Computed values

We ran OFR2 on tetragonal FePt₃ (space group No. 123) and found that its unit cell volume is 57.62 Å³, its number of atoms in the cell is 4 and its volume per atom is 14.41 Å³.
When tetragonal KBa₂GaSe₄ (space group No. 121) is calculated with r2SCAN+rVV10, the unit cell volume (Z = 2) is 470.1 Å³.
We ran PET-OMat-S (machine-learned potential) on NbWB4 (space group P-6m2) and found that its unit cell volume is 115.0 Å³ and its number of atoms in the cell is 12.
We ran r²SCAN on ZrTi2Ni2Pd2As4 (space group Pm) and found that its unit cell volume (Z = 1) is 178.2 Å³.
When In2BP3 (space group Imm2) is calculated with MACE-MPA-0+D3(BJ) (machine-learned potential), the unit cell volume is 241.9 Å³ and the number of atoms in the cell is 12.
When cubic GaH₃ (space group No. 227) is calculated with r²SCAN, the unit cell volume is 795.4 Å³ and the number of atoms in the cell is 64.
We ran PBE on hexagonal LiSc₃Mg₃Ga₂ (space group No. 189) and found that its unit cell volume (9 atoms) is 183.9 Å³ and its volume per atom is 20.43 Å³.
When rhombohedral Bi₄Te₂Se (space group No. 166) is calculated with PBEsol, the unit cell volume (hexagonal axes, 21 atoms) is 678.2 Å³.
We ran r2SCAN+D4 on Ag2H6As2IBr (space group Pm) and found that its unit cell volume is 221.6 Å³, its number of formula units Z is 1 and its volume per atom is 18.47 Å³.
When CoAl2O4 (space group Fd-3m) is calculated with r2SCAN+rVV10, the unit cell volume is 527.0 Å³ and the number of atoms in the cell is 56.
We ran HSE06 on cubic KNa₂GaH₆ (space group No. 225) and found that its unit cell volume (40 atoms) is 578.2 Å³ and its volume per atom is 14.46 Å³.
When GeSi4C (space group Cm) is calculated with GFN1-xTB (tight binding), the unit cell volume is 223.3 Å³ and the number of atoms in the cell is 12.